Simulation summary

r2SCAN+rVV10 run on CuSbS₃ (P2₁/c) finished: total magnetic moment = 0.00 μB/formula unit
GGA-PBE run on Cu2CrCl5 (Cm) finished: total magnetic moment = 3.00 μB/formula unit
r2SCAN+rVV10 run on high-pressure orthorhombic iron tetraphosphide finished: total magnetic moment = 0.00 μB/formula unit
GGA-PBEsol run on Y2MgGe2 (P4/mbm) finished: total magnetic moment = 0.00 μB/formula unit
r2SCAN+rVV10 run on Ba₃PtTe₂ (Immm) finished: total magnetic moment = 0.00 μB/formula unit
r²SCAN run on AlCO₂N (C2/c) finished: total magnetic moment = 0.00 μB/formula unit
r²SCAN run on CuSc₁₅O₁₆(SeO₃)₈ (P1) finished: total magnetic moment = 0.00 μB/formula unit
GGA-PBE run on rhenium(II) oxide (Pm3̄m) finished: total magnetic moment = 0.00 μB/formula unit
r²SCAN run on YAl7N8 (Cm) finished: total magnetic moment = 0.00 μB/formula unit
r²SCAN run on EuCoN₃ (C2/m) finished: total magnetic moment = 0.00 μB/formula unit
r2SCAN+rVV10 run on Cd₄I₇Cl (P3m1) finished: total magnetic moment = 0.00 μB/formula unit
r2SCAN+U run on nickel(II) hexafluorosilicate (P3̄1c) finished: total magnetic moment = 0.00 μB/formula unit